First-principles data

r2SCAN run on LiPd2Si (space group Fm-3m) finished: magnetic moment = 0.00 μB/formula unit
r²SCAN+D3(BJ) run on Ca3Fe2O5Br2 (space group I4/mmm) (remark: other calculations of this phase find no net moment) finished: magnetic moment per formula unit = 9.35 μB
r²SCAN+SOC run on tetragonal Fe₃Ir₄Cu (space group P4/mmm, #123) (remark: not the ground state) finished: total magnetic moment per formula unit = 9.69 μB
PBEsol+SOC run on hexagonal Fe₃Ni₃Sb₂As (space group P6̄, #174) (remark: not the ground state) finished: net moment = 7.31 μB/formula unit
r2SCAN run on monoclinic ScSe₂ (space group C2/m, #12) finished: total magnetic moment per formula unit = 0.00 μ_B
r2SCAN run on tetragonal Cu₅Co₃Mn₂S₈ (space group I4̄2m, #121) finished: magnetic moment = 6.00 μB/formula unit
PBEsol run on monoclinic Mn₃FeCo₁₀ (space group Pm, #6) (remark: another spin order may be lower) finished: magnetic moment = 15.08 μB per formula unit
r²SCAN+rVV10 run on trigonal PdScTe₃ (space group P3̄1c, #163) finished: total spin moment = 0.00 μB per formula unit
r²SCAN+rVV10 run on monoclinic Mn₂CoS₆ (space group C2/m, #12) (remark: another spin order may be lower) finished: net moment per formula unit = 5.28 μB
r²SCAN+rVV10 run on trigonal Na₂ThAs₂ (space group P3̄m1, #164) finished: net moment per formula unit = 0.00 μB
r²SCAN+rVV10 run on tetragonal LiLa₂SbN₄ (space group I4̄, #82) finished: magnetic moment = 0.00 μB/formula unit
r2SCAN run on CrZn3Fe8O16 (space group C222) (remark: another spin order may be lower) finished: total spin moment = 36.01 μB per formula unit